Crystal, Symmetry, System, Theory, Result
lanthanum diselenide, P4bm, -, r2SCAN+rVV10, me* (DOS) 0.41 mₑ; effective density of states at the conduction band edge at 300 K 6.5e+18 per cm³; energy of the next conduction band above the lowest one 0.88 eV; hole effective mass mh* 0.29 mₑ; density of states effective mass of holes 3.7 mₑ; effective valence band density of states (300 K) 1.8e+20 per cm³
beta-gallium sesquioxide, C2/m, titanium–germanium defect pair (Ti_{Ga}–Ge_{Ga}), HSE06 hybrid DFT, (+2/+1) double donor level above the valence band 3.18 eV; (+2/+1) double donor level below the conduction band 1.01 eV
F6 In2 V1, P21/c, -, r2SCAN meta-GGA, closest V–F contact distance 1.91 Å; closest In–F contact distance 2.25 Å
Fm-3m BaS(100) on F-43m InP(110), -, -, r2SCAN+rVV10 with HSE06 band edges, ΔEv (BaS relative to InP) -0.88 eV; ΔEc (BaS relative to InP) 0.80 eV
MgZnSe2, R3m, -, HSE06 hybrid DFT, computed band gap 2.7 eV
In5 P3 Te3, Cm, -, r2SCANh, average volume per atom 30 Å3/atom
Ga1 P3 Sr3, Cmce, calculated at 600 K, r2SCAN+rVV10, "κL along a in a single 100 nm grain 0.99 W m⁻¹ K⁻¹; intragranular κ_lat along the b axis (grain size 100 nm) 1.0 W m⁻¹ K⁻¹; single-grain lattice thermal conductivity κl (c axis, 100 nm grain) 1.0 W m⁻¹ K⁻¹"
Cd1 F6 He2 Hf1, Fm-3m, -, r2SCAN meta-GGA, ΔHf -2.8 eV atom⁻¹